{"compound": "PbSn7Ir4", "space_group": "P-43m", "method": "DFT-r2SCAN", "unit-cell volume [Å³]": 262.5, "number of atoms in the cell": 12}
{"compound": "BiB4O9H3", "space_group": "P-1", "method": "r2SCAN+rVV10", "volume of the conventional unit cell (34 atoms) [Å³]": 339.3, "volume per atom [Å³]": 9.980}
{"compound": "Al4AgNi2", "space_group": "R-3m", "method": "EAM (force field)", "unit-cell volume (hexagonal axes, Z = 3) [Å³]": 373.7}
{"compound": "ThCr2Si2-type Pd2LaAs2", "method": "revPBE", "unit cell volume [Å³]": 206.4, "number of formula units Z": 2, "volume per atom [Å³]": 20.64}
{"compound": "SrBa3S6", "space_group": "Imm2", "method": "DFT-PBEsol", "volume of the unit cell [Å³]": 531.7, "number of formula units Z": 2}
{"compound": "MnSiB", "space_group": "I4mm", "method": "DFT-r2SCAN", "cell volume (Z = 2) [Å³]": 54.00}
{"compound": "Zr2KSe6", "space_group": "Immm", "method": "r2SCAN+rVV10", "volume of the unit cell (18 atoms) [Å³]": 440.5}
{"compound": "MnGaB", "space_group": "Cmmm", "method": "DFT-r2SCAN", "volume of the conventional unit cell (12 atoms) [Å³]": 129.4}
{"compound": "MnFePdNi", "space_group": "P4mm", "method": "DFT-PBEsol", "conventional cell volume [Å³]": 50.04, "number of atoms in the cell": 4}
{"compound": "Li2RbBN2", "space_group": "I4/mmm", "method": "optB88-vdW", "unit-cell volume [Å³]": 152.8, "number of formula units Z": 2}
{"compound": "NiCo2Mo", "space_group": "I4/mmm", "method": "MACE-MPA-0 (machine-learned potential)", "unit cell volume (Z = 2) [Å³]": 93.03}
{"compound": "AuLaO3", "space_group": "Ama2", "method": "DFT-PBEsol", "volume of the unit cell (20 atoms) [Å³]": 296.1}
{"compound": "Ca6Ir2Ag", "space_group": "Immm", "method": "DFT-r2SCAN", "cell volume [Å³]": 996.8, "number of atoms in the cell": 36}
{"compound": "SrCO3", "space_group": "R32", "method": "DFT (LDA)", "conventional cell volume (hexagonal axes, Z = 3) [Å³]": 205.2}
{"compound": "B20 NiSi", "space_group": "P213", "method": "DFT-PBE", "unit cell volume (8 atoms) [Å³]": 92.25}
{"compound": "AuCu2Zr3Hf3", "space_group": "I4mm", "method": "DFT-r2SCAN", "unit cell volume (18 atoms) [Å³]": 351.2}
{"compound": "InCa3Sb2N", "space_group": "Immm", "method": "r2SCAN+rVV10", "unit-cell volume (Z = 2) [Å³]": 342.9, "volume per atom [Å³]": 24.49}
{"compound": "CI3F3Si", "space_group": "C2/m", "method": "HSE06+D3", "volume of the conventional unit cell (32 atoms) [Å³]": 1001}
{"compound": "NbRu2RhAl2", "space_group": "P4mm", "method": "SOGGA", "volume of the conventional unit cell (Z = 1) [Å³]": 83.57}
{"compound": "AlAgSeS", "space_group": "I212121", "method": "DFT-HSE06", "volume of the unit cell (16 atoms) [Å³]": 368.5, "volume per atom [Å³]": 23.03}
{"compound": "AsO2Cl3", "space_group": "Cc", "method": "r2SCAN+D4", "conventional cell volume (24 atoms) [Å³]": 583.9, "volume per atom [Å³]": 24.33}
{"compound": "InS", "space_group": "C2/m", "method": "vdW-DF-cx", "volume of the unit cell (8 atoms) [Å³]": 181.5}
{"compound": "LaOI", "space_group": "P4/nmm", "method": "r2SCAN+D3", "unit cell volume [Å³]": 158.4, "number of atoms in the cell": 6}
{"compound": "FeMnSi4", "space_group": "P4/mmm", "method": "TM", "unit cell volume [Å³]": 74.19, "number of atoms in the cell": 6}